First-principles data

Ga5ZnZr6 [No. 71] was studied in r2SCAN meta-GGA, where its states at the Fermi level per eV per atom of its element (Zr 4d) equals 0.99, its states at the Fermi level per eV per atom of its element (Zn 3d) equals 0.016, its states at the Fermi level per eV per atom of its element (Ga 4s) equals 0.032 and its states at the Fermi level per eV per atom of its element (Ga 4p) equals 0.23.

PtRuLaGe2 [No. 129] was studied in r2SCAN meta-GGA, where its states at the Fermi level per eV per atom of its element (La 5d) equals 0.46, its states at the Fermi level per eV per atom of its element (La 4f) equals 0.086, its states at the Fermi level per eV per atom of its element (Ru 4d) equals 0.42, its states at the Fermi level per eV per atom of its element (Pt 5d) equals 0.24, its states at the Fermi level per eV per atom of its element (Ge 4s) equals 0.057 and its states at the Fermi level per eV per atom of its element (Ge 4p) equals 0.33.

Within r2SCAN meta-GGA, InCuHf4 [No. 123] is found to have a states at the Fermi level per eV per atom of its element (Hf 5d) of 0.67, a states at the Fermi level per eV per atom of its element (Cu 3d) of 0.089, a states at the Fermi level per eV per atom of its element (In 5s) of 0.066 and a states at the Fermi level per eV per atom of its element (In 5p) of 0.42.

Within r2SCAN meta-GGA, Au4CaSi [No. 63] is found to have a states at the Fermi level per eV per atom of its element (Ca 3d) of 0.35, a states at the Fermi level per eV per atom of its element (Au 5d) of 0.10 and a states at the Fermi level per eV per atom of its element (Si 3p) of 0.58.

Au4Cu [No. 139] was studied in r2SCAN meta-GGA, where its states at the Fermi level per eV per atom of its element (Cu 3d) equals 0.10 and its states at the Fermi level per eV per atom of its element (Au 5d) equals 0.085.

Ni9Al2As [P4/mmm] was studied in r2SCAN meta-GGA, where its states at the Fermi level per eV per atom of its element (Ni 3d) equals 0.58, its states at the Fermi level per eV per atom of its element (Al 3p) equals 0.088, its states at the Fermi level per eV per atom of its element (As 4s) equals 0.006 and its states at the Fermi level per eV per atom of its element (As 4p) equals 0.12.

Os4Y3Ge13 [No. 223] was studied in r2SCAN meta-GGA, where its states at the Fermi level per eV per atom of its element (Y 4d) equals 0.28, its states at the Fermi level per eV per atom of its element (Os 5d) equals 0.43, its states at the Fermi level per eV per atom of its element (Ge 4s) equals 0.026 and its states at the Fermi level per eV per atom of its element (Ge 4p) equals 0.24.

InRh5Ta4 [No. 123] was studied in r2SCAN meta-GGA, where its states at the Fermi level per eV per atom of its element (Ta 5d) equals 0.96, its states at the Fermi level per eV per atom of its element (Rh 4d) equals 0.39, its states at the Fermi level per eV per atom of its element (In 5s) equals 0.027 and its states at the Fermi level per eV per atom of its element (In 5p) equals 0.16.

CaAg3Zn2 [Cmcm] was studied in r2SCAN meta-GGA, where its states at the Fermi level per eV per atom of its element (Ca 3d) equals 0.50, its states at the Fermi level per eV per atom of its element (Ag 4d) equals 0.033 and its states at the Fermi level per eV per atom of its element (Zn 3d) equals 0.007.

Ta2WSeS5 [Cm] was studied in r2SCAN+rVV10, where its states at the Fermi level per eV per atom of its element (Ta 5d) equals 1.06, its states at the Fermi level per eV per atom of its element (W 5d) equals 1.19, its states at the Fermi level per eV per atom of its element (Se 4p) equals 0.20 and its states at the Fermi level per eV per atom of its element (S 3p) equals 0.18.

InPd4Ca2Ge3 [No. 115] was studied in r2SCAN meta-GGA, where its states at the Fermi level per eV per atom of its element (Ca 3d) equals 0.39, its states at the Fermi level per eV per atom of its element (Pd 4d) equals 0.27, its states at the Fermi level per eV per atom of its element (In 5s) equals 0.057, its states at the Fermi level per eV per atom of its element (In 5p) equals 0.48, its states at the Fermi level per eV per atom of its element (Ge 4s) equals 0.039 and its states at the Fermi level per eV per atom of its element (Ge 4p) equals 0.55.

Sn2PdSrGe [No. 107] was studied in r2SCAN meta-GGA, where its states at the Fermi level per eV per atom of its element (Sr 4d) equals 0.20, its states at the Fermi level per eV per atom of its element (Pd 4d) equals 0.16, its states at the Fermi level per eV per atom of its element (Sn 5s) equals 0.053, its states at the Fermi level per eV per atom of its element (Sn 5p) equals 0.30, its states at the Fermi level per eV per atom of its element (Ge 4s) equals 0.023 and its states at the Fermi level per eV per atom of its element (Ge 4p) equals 0.35.